Q: What does r2SCAN+rVV10 give for LaBe2N2 (I4/mcm)?
A: The bulk elastic modulus is 139 GPa.

Q: What does GFN1-xTB (tight binding) give for InGaAlP3 (P3m1)?
A: The bulk elastic modulus is 71 GPa.

Q: What does r2SCAN give for MnPdPtIn (I-4m2)?
A: The bulk elastic modulus is 153 GPa.

Task: estimate the r2SCAN result for MgSbAsO6 (P-31c).
Answer: bulk elastic modulus 139 GPa